Simulation summary

At the DFT (PBEsol) level, a neutral vacant Fe site (Va(Fe)) (site 2 of 2) in MnFe₆Ga₆ in Immm, no. 71 (26-atom host supercell) shows an average DOS within approximately ±0.4 eV of the Fermi level of 0.593 states/eV per atom, a DOS spin polarization near E_F of -25.88 %, a net magnetic moment of the simulation cell (spin only) of 26.79 μB and a largest single-site spin moment (m_max) of 3.578 μB.